1. amorphous Zr59Y35Ti6 oxide: r2SCAN+rVV10 (remark: a learned potential made the glass; this method failed its lab check; its conductivities tend to be low) Allen-Feldman thermal conductivity at 600 K 1.16 W/(m K)
2. cubic Yb2FeH6 (No. 225): optPBE-vdW strong-absorption onset (α = 10 μm⁻¹) 3.926 eV, 589 nm reflectivity 17.54 %, refractive index at a wavelength of 589 nm 2.439, imaginary refractive index (589 nm) 0.064, refractive index at a wavelength of 193 nm 1.940, imaginary refractive index (193 nm) 1.198
3. orthorhombic La2GaGe3 (No. 69): r2SCAN absorption cross section per unit volume of a small sphere in water from 400 to 700 nm 18 μm²/μm³, absorption cross section per unit volume of a small sphere in water from 700 to 1350 nm 4.8 μm²/μm³
4. Li4SrP3 (P4/mmm): r2SCAN V/N 18.0 Å^3/atom
5. trigonal Co2AlSi2 (No. 164), at 600 K: r2SCAN (remark: metallic, and in good metals electrons carry most of the heat; by r2SCAN, their part is 87 W/(m K) at 300 K; the lattice part leaves out scattering by electrons, so may be too high) a-axis phonon thermal conductivity κ_ph 7.3 W/(m K), b-direction phonon thermal conductivity k_ph 7.3 W/(m K), c-axis phonon thermal conductivity k_ph 5.8 W/(m K)
6. triclinic Cr2TcAsO6 (No. 1): r2SCAN+U shifted to the HSE06 gap index of refraction at 589 nm for light polarized 30° from the c-axis 2.71, refractive index n at 18° from [010] (λ = 589 nm) 3.07, n (λ = 589 nm, E at 52° to a) 3.23
7. monoclinic LiSr3AlSb2Se2 (No. 10), neutral selenium vacancy: r2SCANh net moment change per monovacancy (ΔM_vac) 0.00 μ_B
8. hexagonal Ta4AlC3 (No. 194): r2SCAN (remark: metallic, and in good metals electrons carry most of the heat) electronic heat conductivity λ_e at 300 K by the Wiedemann–Franz–Lorenz law 15 W/(m K), ratio of bulk to shear moduli (K/G) 1.59, longitudinal speed of sound 6.00 km s⁻¹, transverse speed of sound 3.51 km s⁻¹, v_m 3.89 km s⁻¹, Debye temperature 496 K, minimum lattice thermal conductivity 1.3 W/(m K) [measured: transverse speed of sound 3150 m/s, or 3.15 km/s (β)]